Simulation summary

## MoTc (#221)
r²SCAN results
unit cell volume: 29.98 Å³
number of atoms in the cell: 2
volume per atom: 14.99 Å³

## Ta3PdPt2 (#123)
PBEsol results
conventional cell volume: 95.11 Å³
number of atoms in the cell: 6

## GeTiO4 (#173)
PBEsol results
cell volume V: 257.3 Å³
number of formula units Z: 2

## P2Se3 (diphosphorus triselenide) (#166)
r2SCAN+rVV10 results
unit cell volume (hexagonal axes, Z = 3): 314.1 Å³
volume per atom: 20.94 Å³

## Mg2ZrO4 (Pbam)
MACE-MPA-0 (machine-learned potential) results
cell volume (14 atoms): 167.3 Å³
volume per atom: 11.95 Å³

## PtAgCu2 (P4/mmm)
SevenNet-0 (machine-learned potential) results
remark: doubtful: it relaxed to a cell whose proportions differ from the given one's by over 8%
cell volume: 57.24 Å³
number of atoms in the cell: 4

## FePtPdCu (F-43m)
MACE-MPA-0 (machine-learned potential) results
conventional cell volume (16 atoms): 223.4 Å³

## AlB2-type scandium diboride (#191)
PBEsol results
volume of the unit cell (3 atoms): 29.57 Å³